crystal  space group  case  method  remark  result
Re3Pd  P63/mmc, No. 194  -  r2SCAN  -  density of electronic states at εF 0.35 per eV per atom
AuGaSiF6  P-421m  -  r2SCAN  -  net spin moment 0.00 μB per atom
HfCoC  P-62m  -  r2SCAN  -  density of electronic states at εF 0.21 per eV per atom
Fe3V2O8  Cmce, No. 64  -  r2SCAN+U  the magnetic order is undecided  maximum local moment m_max 3.45 μ_B; magnetic polarization J 0.94 T; lowest energy among non-FM spin configurations, referenced to FM 0.0 meV per magnetic atom
Li4Ga3Si3O12Br sodalite  -  -  r2SCAN  -  O 2p orbital occupancy per atom 5.1; centre of gravity of the occupied O 2p states with respect to the top of the valence band -2.53 eV; Br 4p orbital occupancy per atom 5.7; centre of gravity of the occupied Br 4p states with respect to the top of the valence band -0.05 eV
amorphous Sc0.7Al0.3O1.29N0.14 on GaN  -  -  r2SCAN with hybrid band edges  a learned potential made the glass; this method failed a lab check: barrier for electrons  conduction-edge offset (Sc0.7Al0.3O1.29N0.14 relative to GaN) 1.719 eV
Cu2HgSnSe2S2  C2, No. 5  -  r2SCAN + spin-orbit coupling  The undoped crystal's own electrons and holes change the coefficient by 10 μV/K or more up to 10¹⁹ per cm³ at 300 K, up to 10²⁰ at 600 K and up to 10²⁰ at 900 K, and the second set's often at heavier doping and lower temperature too. Those values, of which some even have their sign reversed, hang on the gap, and on giving electrons and holes the same relaxation time. r2SCAN can close a real gap. HSE06 gives these bands a gap of 0.49 eV  S_undoped(300 K) -49 μV/K; S_undoped(600 K) -40 μV/K; S_undoped(900 K) -47 μV/K
In3SiF7  Cm, No. 8  -  r2SCAN+rVV10  -  effective mass of holes at 2° to the c-axis 0.62 mₑ; hole effective mass along [010] 1.0 mₑ; hole eff. mass (2° from bc-plane normal) 13 mₑ
InNpO4  Cmmm  -  r2SCAN  -  energy separation to the next valence band of the same spin 0.56 eV
BaPdPtSn2  P4/nmm  (100) surface, ending in BaPdPtSn2 over BaPdPtSn2  r2SCAN  -  work function 3.70 eV
double perovskite Ba2CaTeO6  -  hole transport  r2SCAN + spin-orbit coupling  -  (S²σ/τ)_max at room temperature 33 ×10¹⁰ W/(m K² s); (S²σ/τ)_max at T = 600 K 54 ×10¹⁰ W/(m K² s); (S²σ/τ)_max at T = 900 K 61 ×10¹⁰ W/(m K² s)
Sc6SiAs2Te3  C2/m  -  r2SCAN  -  B0 77 GPa